PtHg4 (Im-3m, No. 229)
functional: PBEsol with the coupling to phonons
Sommerfeld constant γ: 3.26 mJ/(mol K²)